First-principles data

Ag2P3 (space group C2/m), interstitial H / HSE06 / transition level above valence band (+1/0) 1.00 eV / transition level below conduction band (+1/0) 0.01 eV
HfTaMo (space group Amm2) / r2SCAN / electrons per atom (filled shells, Hf 5d) 2.9 / band centre from the Fermi level (filled shells, Hf 5d) -1.40 eV / electrons per atom (filled shells, Ta 5d) 4.0 / band centre from the Fermi level (filled shells, Ta 5d) -1.75 eV / electrons per atom (filled shells, Mo 4d) 5.3 / band centre from the Fermi level (filled shells, Mo 4d) -2.01 eV
MgZrAgIn (space group Pmmm) / r2SCAN / field gradient Vzz (Mg) 1.59 ×10²¹ V/m² / field gradient's asymmetry (Mg) 0.15 / quadrupole coupling size (Mg) 7.65 MHz / highest NQR line (Mg) 2.28 MHz / field gradient Vzz (Zr) -3.88 ×10²¹ V/m² / field gradient's asymmetry (Zr) 0.99
VSe2 (space group Pnma) / PBEsol / density of states within about 0.4 eV of the Fermi level 0.551 states/eV per atom / spin polarisation near the Fermi level 44.96 % / largest spin moment on one atom 1.055 μB
CsOsWO6 (space group Imma) / r²SCAN shifted to the HSE06 gap / refractive index at long wavelengths 2.51 / electronic permittivity 6.28 / refractive index at 589 nm 3.06 / birefringence at long wavelengths 0.452 / birefringence at 589 nm 1.171 / onset of direct absorption at 1 per μm 2.19 eV
LuBi2O4Cl (space group P4/mmm), hole-type charge carriers / HSE06+SOC / Seebeck coefficient at 600 K (doping 1e+18 per cm³) 672 μV/K / Seebeck coefficient at 600 K (doping 1e+19 per cm³) 475 μV/K / Seebeck coefficient at 600 K (doping 1e+20 per cm³) 281 μV/K / Seebeck coefficient at 600 K (doping 1e+21 per cm³) 122 μV/K
KPrS2 (space group R-3m), at 300 K / r²SCAN+rVV10 / median speed (heat carriers along the worst direction) 1.7 km/s / median lifetime (heat carriers along the worst direction) 25 ps
Ru4Rh4Pt (space group I4/mmm) / r2SCAN / colour CIELAB (L*) 91 / colour CIELAB (a*) 0.00 / colour CIELAB (b*) 2 / colour CIELAB (C*) 2
chalcopyrite AgInSe2 / r²SCAN+rVV10 / net magnetic moment 0.0 μB/atom
Nd2Zn15Ge2 (space group R-3m) / r2SCAN / shear modulus 48.6 GPa / Young's modulus 123 GPa / Poisson ratio 0.27 / density 7.57 g/cm³ / hydrostatic bulk modulus 87.1 GPa / universal anisotropy index 0.46
La3AsSe6 (space group Cmc2_1) / r²SCAN+rVV10 / hole mass (along c) 0.56 m_e / hole mass (along b) 2.0 m_e / hole mass (along a) 2.0 m_e
a-Ga0.7Al0.3O1.5 gate dielectric on Si / dielectric-dependent PBE0 (remark: a learned potential made the glass; this method failed its lab check) / calculated insulator gap 5.377 eV